Formula & Symmetry & Case & Functional & Result \\
\hline
FeNi5 & Pmmm & +3.38% shear strain between [001] and [010] & GGA-PBEsol & mean distance to the nearest neighbour 2.427 Å; shortest distance from Fe to its first shell of neighbours 2.432 Å; longest distance from Fe to its first shell of neighbours 2.491 Å \\
ordered ZnGa0.75Al0.25 & C2/m & - & r²SCAN & reflectance (450 nm) 82 %; reflectance (550 nm) 81 %; reflectance (633 nm) 81 %; reflectance (650 nm) 81 % \\